Computed values

GeBiSbSe4 (I-4m2) was studied in PBE, where its unit-cell volume equals 383.8 Å³, its number of formula units Z equals 2 and its volume per atom equals 27.41 Å³. Within r2SCAN, ordered KMg0.5Zn0.5F3 (P4/mmm, no. 123) is found to have a unit-cell volume (10 atoms) of 129.4 Å³. ordered MgSn0.5Si0.5N2 (I-42m, no. 121) was studied in HSE06, where its unit-cell volume (16 atoms) equals 191.8 Å³. Within PBEsol, Mg3ZnSi2O8 (Pmc21, no. 26) is found to have a cell volume of 291.5 Å³, a number of formula units Z of 2 and a volume per atom of 10.41 Å³. Within r2SCAN+rVV10, MgZnSe2 (magnesium zinc selenide) (Pmn21, no. 31) is found to have a volume of the unit cell of 193.5 Å³, a number of formula units Z of 2 and a volume per atom of 24.19 Å³. Al4Ni3Ag (P-4m2) was studied in EAM (force field), where its unit cell volume equals 119.0 Å³, its number of formula units Z equals 1 and its volume per atom equals 14.88 Å³. TiSi2O6 (C222, no. 21) was studied in PBE, where its cell volume (Z = 2) equals 286.6 Å³. Within r2SCAN+rVV10, ScOF (P4/mmm, no. 123) is found to have a unit cell volume of 36.45 Å³ and a number of formula units Z of 1. MgCo4Al8 intermetallic (I4/mmm, no. 139) was studied in r2SCAN, where its unit cell volume (26 atoms) equals 355.9 Å³. Ga4AlInN6 (gallium aluminum indium nitride) (Cmmm, no. 65) was studied in GFN1-xTB (tight binding), where its conventional cell volume (Z = 2) equals 273.2 Å³. Cd2HgZnSTe3 (Amm2, no. 38) was studied in LDA, where its unit cell volume equals 468.9 Å³ and its number of formula units Z equals 2. Within HSE06, MgHg3ZnTe5 (magnesium mercury zinc telluride) (R3m, no. 160) is found to have a volume of the unit cell (hexagonal axes) of 1013 Å³ and a number of formula units Z of 3. CaCN2 (R-3m, no. 166) was studied in PET-OMAD-S (machine-learned potential), where its volume of the conventional unit cell (hexagonal axes) equals 171.2 Å³ and its number of formula units Z equals 3. orthorhombic Ca2Si (Pnma) was studied in r2SCAN, where its unit cell volume (Z = 4) equals 330.4 Å³. Within LDA, KGeH3 (P21/m, no. 11) is found to have a cell volume V of 144.2 Å³ and a number of formula units Z of 2. Within HSE06, Ni (R-3m) is found to have a conventional cell volume (hexagonal axes) of 101.7 Å³ and a number of atoms in the cell of 9.